r2SCAN+U predicts that wurtzite MnO [P63mc] (at 300 K) has a frequency below which heat is carried (50%) of 75 cm-1 and a frequency below which heat is carried (90%) of 138 cm-1.
r2SCAN gives Sr6CaSn(BO3)6 [R-3] (at 300 K) a frequency below which heat is carried (50%) of 50 cm-1 and a frequency below which heat is carried (90%) of 167 cm-1.
r2SCAN gives AlAs (aluminum arsenide) (temperature: 300 K) a frequency below which heat is carried (50%) of 83 cm-1 and a frequency below which heat is carried (90%) of 125 cm-1.
r2SCAN+U predicts that Ni2MnTi3(PO4)6 [R3] (temperature: 300 K) has a frequency below which heat is carried (50%) of 56 cm-1 and a frequency below which heat is carried (90%) of 166 cm-1.
r2SCAN predicts that CaSn2O5 [Cmcm] (temperature: 300 K) has a frequency below which heat is carried (50%) of 70 cm-1 and a frequency below which heat is carried (90%) of 298 cm-1.
r2SCAN+rVV10 gives CuGeS3 [P2_1/m] (temperature: 600 K) a frequency below which heat is carried (50%) of 65 cm-1 and a frequency below which heat is carried (90%) of 134 cm-1.
r2SCAN predicts that MgHfN2 [R-3m] (temperature: 300 K) has a frequency below which heat is carried (50%) of 97 cm-1 and a frequency below which heat is carried (90%) of 234 cm-1.
r2SCAN+rVV10 predicts that In2Se5 [Cc] (at 300 K) has a frequency below which heat is carried (50%) of 29 cm-1 and a frequency below which heat is carried (90%) of 76 cm-1.